Lu2P3N7 (space group P-421m) by HSEsol → magnetic moment 0.00 μB/formula unit
potassium hafnium oxide K2HfO3 (space group P63/mcm) by r2SCAN meta-GGA → magnetic moment 0.00 μB/formula unit
Rh2CuSi (space group Pnma) by r2SCAN meta-GGA (remark: the magnetic order is undecided) → magnetic moment 0.30 μB/formula unit
CsLuCdTe2Se (space group Cmcm) by r2SCAN+rVV10 → magnetic moment 0.00 μB/formula unit
HP-Bi2O3 (space group P31c) by r2SCAN meta-GGA → magnetic moment 0.00 μB/formula unit
CsNpTe2Cl (space group P21/m) by r2SCAN+rVV10 → magnetic moment 0.00 μB/formula unit
cesium platinum gold sulfide CsPt2AuS4 (space group Cmmm) by r2SCAN+rVV10 → magnetic moment 0.00 μB/formula unit
Sc-Cu-Sn compound ScCuSn (space group F-43m) by DFT (PBE) → magnetic moment 0.00 μB/formula unit
iron indium nitride Fe7InN2 (space group P4/mmm) by SOGGA (remark: another spin order may be lower) → magnetic moment 12.43 μB/formula unit
zirconium tin oxide ZrSnO4 (space group Cmmm) by DFT (PBEsol) → magnetic moment 0.00 μB/formula unit
Ag2FeCuBi2O8 (space group P-4) by DFT (PBEsol) (remark: another spin order may be lower) → magnetic moment 3.16 μB/formula unit
Cd2Se3S (space group Pm) by r2SCAN+rVV10 → magnetic moment 0.00 μB/formula unit
lithium ruthenium germanide Li2RuGe (space group F-43m) by r2SCAN meta-GGA → magnetic moment 0.00 μB/formula unit
Ta-Hg-Ga compound TaHg2Ga (space group P4/mmm) by r2SCAN meta-GGA → magnetic moment 0.00 μB/formula unit
ScNiAs (space group Pnma) by r2SCAN+rVV10 → magnetic moment 0.00 μB/formula unit
Sr4TiTe2O12 (space group P4/m) by r2SCAN meta-GGA → magnetic moment 0.00 μB/formula unit
Ag5Cu3(PO4)4 (space group C2/c) by r2SCAN meta-GGA → magnetic moment 0.00 μB/formula unit
potassium sodium neptunium oxide KNa2NpO4 (space group Fmmm) by r2SCAN meta-GGA → magnetic moment 0.00 μB/formula unit
silver tungsten sulfide Ag2WS4 (space group I-42m) by rev-vdW-DF2 → magnetic moment 0.00 μB/formula unit
Cs-Pd-Au compound Cs2PdAu2 (space group Cmce) by r2SCAN+rVV10 → magnetic moment 0.00 μB/formula unit
Rb2Ac2SeS3 (space group P3m1) by r2SCAN+rVV10 → magnetic moment 0.00 μB/formula unit
Y5W4Mo2O26 (space group P-1) by r2SCAN+U → magnetic moment 0.00 μB/formula unit
Cr-Fe-Ni compound Cr6FeNi (space group Pm-3) by r2SCAN meta-GGA (remark: another spin order may be lower) → magnetic moment 3.86 μB/formula unit
Fe-Pt compound FePt2 (space group Immm) by r2SCAN meta-GGA → magnetic moment 3.89 μB/formula unit
Mn4FeGe (space group Cmmm) by DFT (PBEsol) (remark: doubtful; other calculations of this phase find no net moment) → magnetic moment 3.44 μB/formula unit
Mn-Fe-Ni compound MnFe2Ni3 (space group P4/mmm) by HSE06 hybrid DFT (remark: another spin order may be lower) → magnetic moment 11.60 μB/formula unit
strontium indium lead telluride Sr3In8Pb2Te3 (space group P4/mmm) by r2SCAN+rVV10 → magnetic moment 0.00 μB/formula unit
corundum-type Co2O3 by r2SCAN+U → magnetic moment 0.00 μB/formula unit
BaIrIn4 (space group Pmma) by r2SCAN meta-GGA → magnetic moment 0.00 μB/formula unit
GdInCl6 (space group C2/c) by rev-vdW-DF2+SOC (remark: another spin order may be lower) → magnetic moment 6.95 μB/formula unit
BaCoSO (space group Cmcm) by WC (remark: other calculations of this phase find no net moment) → magnetic moment 2.87 μB/formula unit
L10 NiPt by revPBE → magnetic moment 1.10 μB/formula unit